First-principles data

crystal; space group; method; result
Sc2ZnAl3; P63/mmc; PBEsol; unit cell volume (12 atoms) 207.9 Å³
Hf3 Pd4 Sb4; #6; r2SCAN; "volume of the unit cell (11 atoms) 227.9 Å³; volume per atom 20.72 Å³"
KCuAm2Se4; Cmcm; r²SCAN+rVV10; volume of the unit cell (Z = 4) 843.8 Å³
Al1 In1 N2; #156; PBEsol; "unit cell volume 51.45 Å³; number of formula units Z 1"
Ba1 La1 Te2; #166; r²SCAN+rVV10; "unit cell volume (hexagonal axes) 452.2 Å³; number of atoms in the cell 12"
In4 Ir1 Sr1; #51; r²SCAN+rVV10; "unit cell volume 285.8 Å³; number of atoms in the cell 12"
Al1 Co3 Mo2 Ti6; #65; EAM (force field); "volume of the unit cell (24 atoms) 375.9 Å³; volume per atom 15.66 Å³"
Hf1 S2 Te2 V1; #164; optB88-vdW; "conventional cell volume (Z = 1) 139.1 Å³; volume per atom 23.19 Å³"
Ca1 Ir1 Pt1 Si2; #119; HSE06; "cell volume V (Z = 2) 166.4 Å³; volume per atom 16.64 Å³"
wurtzite SiGe; -; MACE-MPA-0 (machine-learned potential); unit cell volume (4 atoms) 87.49 Å³
orthorhombic cadmium diphosphide; -; PBEsol; "unit cell volume 274.4 Å³; number of atoms in the cell 12; volume per atom 22.87 Å³"
Ge1 Ta1; #225; r2SCAN; "volume of the conventional unit cell (8 atoms) 143.6 Å³; volume per atom 17.95 Å³"
Ca2TcO4; I4/mmm; PBEsol; unit-cell volume (Z = 2) 173.5 Å³
Cr2VTe6; C2/m; r²SCAN+rVV10; unit cell volume (18 atoms) 468.2 Å³
C₆N₄ (ethenetetracarbonitrile); #221; HSE06+D3(BJ); volume of the unit cell (20 atoms) 127.3 Å³
Li5 Mn3 P4; #115; r2SCAN; unit cell volume (Z = 1) 195.1 Å³
C1 Si3; #156; PBEsol; cell volume V (Z = 3) 174.6 Å³
Sr2MoO5; I4mm; AM05; unit cell volume (Z = 2) 259.0 Å³
Na2 O3 Pd1; #12; SevenNet-0 (machine-learned potential); "unit cell volume 276.2 Å³; number of atoms in the cell 24; volume per atom 11.51 Å³"
wurtzite zinc monosulfide; #186; PBE+D3; unit-cell volume (Z = 2) 79.53 Å³
Au3 In1 Sc4; #166; LDA; "unit-cell volume (hexagonal axes) 448.9 Å³; number of formula units Z 3"
Cs4 N8 Ta1 V3; #115; r2SCAN; "unit cell volume 303.8 Å³; number of formula units Z 1; volume per atom 18.99 Å³"
B6 Cr2 Pr1; #71; PBE; "unit cell volume 171.5 Å³; number of atoms in the cell 18"
Pb2Ti3O8; C2/m; HSE06; "cell volume 368.9 Å³; number of atoms in the cell 26; volume per atom 14.19 Å³"